Computed values

Q: What does MS2 give for Mn2Al2PbSi (space group P4mm) (remark: another spin order may be lower)?
A: The total spin moment is 3.35 μB/formula unit.

Q: What does PBE+U give for Mg3NiSi2O8 (space group Pmc2_1) (remark: another spin order may be lower)?
A: The total spin moment is 2.00 μB/formula unit.

Task: estimate the r2SCAN result for Sc2O (space group Pn-3m).
Answer: total spin moment 0.00 μB/formula unit

Q: What does r2SCAN give for KWO3 (space group Pn-3)?
A: The total spin moment is 0.00 μB/formula unit.

Task: estimate the r2SCAN result for GaHf2O4 (space group P-1).
Answer: total spin moment 0.00 μB/formula unit

Task: estimate the r2SCAN result for V13O16 (space group I-43m).
Answer: total spin moment 0.00 μB/formula unit

Task: estimate the r²SCAN+rVV10 result for zinc diarsenide (space group P2_1/c).
Answer: total spin moment 0.00 μB/formula unit

Task: estimate the vdW-DF2 result for orthorhombic lanthanum ferrite (remark: in its own antiferromagnetic order).
Answer: total spin moment 0.00 μB/formula unit

Task: estimate the PBEsol result for MnFe2CoNi6 (space group P2_1/m) (remark: another spin order may be lower).
Answer: total spin moment 13.93 μB/formula unit

Q: What does r²SCAN+U give for Mn2O(BO3) (space group P2_1/c)?
A: The total spin moment is 0.00 μB/formula unit.

Q: What does r2SCAN give for YPt2Al (space group Pnma)?
A: The total spin moment is 0.00 μB/formula unit.

Q: What does r²SCAN+U give for Rb2WF6 (space group P-3m1) (remark: the magnetic order is undecided)?
A: The total spin moment is 2.00 μB/formula unit.

Task: estimate the r2SCAN result for Pd2BeAl (space group P2_1).
Answer: total spin moment 0.00 μB/formula unit

Task: estimate the r2SCAN result for Y2Ru3Ir (space group R-3m) (remark: the magnetic order is undecided).
Answer: total spin moment 0.00 μB/formula unit

Q: What does BEEF-vdW give for YCrB4-type ErAlB4 (remark: 4f moments left out)?
A: The total spin moment is 0.00 μB/formula unit.

Task: estimate the r2SCAN result for ZrCoRhAl (space group F-43m).
Answer: total spin moment 0.00 μB/formula unit

Q: What does r²SCAN+rVV10 give for BaCdSb2 (space group P4/nmm)?
A: The total spin moment is 0.00 μB/formula unit.

Q: What does r2SCAN give for La2Y2Rh3 (space group I2_13)?
A: The total spin moment is 0.00 μB/formula unit.

Task: estimate the r²SCAN+rVV10 result for Cr3Pd7 (space group C2/m) (remark: not the ground state).
Answer: total spin moment 10.62 μB/formula unit

Q: What does LAK give for Co3Fe (space group Pm-3m)?
A: The total spin moment is 8.40 μB/formula unit.

Q: What does r2SCAN give for RbB4N4 (space group P-6m2)?
A: The total spin moment is 0.00 μB/formula unit.

Q: What does PBE give for Ca2CrReO6 (space group Fm-3m) (remark: doubtful)?
A: The total spin moment is 1.0 μB/formula unit.

Task: estimate the r2SCAN result for Fe5As4 (space group P4mm).
Answer: total spin moment 0.00 μB/formula unit

Q: What does HSE06 give for CaMgAl2Sn2N6 (space group Cm)?
A: The total spin moment is 0.00 μB/formula unit.

Q: What does r²SCAN+rVV10 give for lanthanum sesquisulfide (space group R-3c)?
A: The total spin moment is 0.00 μB/formula unit.

Task: estimate the LDA result for TiTaCo4Pt2 (space group Pmm2).
Answer: total spin moment 0.00 μB/formula unit

Q: What does r2SCAN give for ZrNi2Pt (space group I4/mmm)?
A: The total spin moment is 0.00 μB/formula unit.

Q: What does r2SCAN give for GaAlO3 (space group Cc)?
A: The total spin moment is 0.00 μB/formula unit.

Task: estimate the PBEsol result for Er2CuAu (space group Fm-3m) (remark: another spin order may be lower).
Answer: total spin moment 5.00 μB/formula unit

Q: What does r²SCAN+rVV10 give for Cd(C6H4N5)2·2H2O (space group P2_1/c)?
A: The total spin moment is 0.00 μB/formula unit.

Task: estimate the HSE06 result for C14H24CoN2O15P4 (space group C2/c) (remark: doubtful: the run may have ended in a false, metastable or unconverged electronic or spin state; another spin order may be lower).
Answer: total spin moment 1.00 μB/formula unit

Q: What does r²SCAN+U give for BaSrCu2O4 (space group P4/mmm)?
A: The total spin moment is 0.00 μB/formula unit.